First-principles data

Task: estimate the DFT (r2SCAN) result for Cl on O's site next to Ge on Zr's site in monoclinic ZrO2 (P21/c).
Answer: metastable (4+/3+) level relative to the valence band maximum -0.45 eV, metastable (3+/2+) level relative to the valence band maximum -0.61 eV, metastable (2+/+) level relative to the valence band maximum -0.17 eV, metastable (+/0) level relative to the valence band maximum 3.29 eV and metastable (0/−) level relative to the valence band maximum 2.89 eV

Q: What does r²SCAN+rVV10 give for C<sub>2</sub>H<sub>8</sub>Cl<sub>2</sub>CuN<sub>4</sub> (C2/c, monoclinic)?
A: The formation energy relative to the convex hull is 278 meV atom⁻¹, the E<sub>coh</sub> per atom is 3.76 eV per atom and the calculated density is 1.99 g/cc.

Q: What does r²SCAN+rVV10 with HSE06 band edges give for a substitutional Tb impurity at the Ag site in AgInMg$_{2}$Se$_{4}$ (Cm) (in the growth that favours it most) (remark: further charges may be stable)?
A: The defect formation energy E^f for a mid-gap Fermi level is 1.53 eV.

Task: estimate the hybrid DFT (HSE06) result for a Br substitutional on Se (Br<sub>Se</sub>) in InGeSe (R-3m, rhombohedral).
Answer: (+/0) level relative to the valence band maximum 0.74 eV and (+/0) level's depth below the conduction band minimum 0.01 eV

Task: estimate the DFT (r2SCAN) result for pyrite-type PdN2 (Pa-3).
Answer: mean force-constant self-term for Pd 162 N/m and mean force-constant self-term for N 398 N/m

Task: estimate the r²SCAN+D3(BJ) result for Na<sub>2</sub>PtI<sub>6</sub> (R-3, rhombohedral).
Answer: average volume per atom 34.9 Å^3/atom

Task: estimate the MS-B86bl result for Pt<sub>2</sub>B (P4/mmm, tetragonal).
Answer: enthalpy of formation -0.14 eV per atom

Task: estimate the DFT (r2SCAN) result for SrCaCoN<sub>2</sub> (C2/m, monoclinic) (at T = 300 K).
Answer: third-order force as a percentage of the second-order force for classical thermal displacements 21, 4ph percentage of the scattering rate of heat-carrying modes 6 and wave-like tunneling share of κ<sub>L</sub> in percent 3